formula, system, theory, mean-field Néel temperature by the fit to orders [K]
alpha-Fe₂O₃, transition: Néel, "r2SCAN+U fit to orders, mean field", 1023